When a neutral vacant Ga site (Va_Ga) in Pd3Ga7 (Im-3m, cubic) (12d site (0.25, 0, 0.5), Ga-rich conditions) is calculated with r²SCAN, the defect formation energy without geometry optimisation is 1.42 eV and the change in net magnetic moment is 0.0 Bohr magnetons.